Computed values

Calculations on cubic ordered K0.25Na0.75H in Pm-3m, #221 with HSE06+D3 yield a volume of 15 A^3/atom.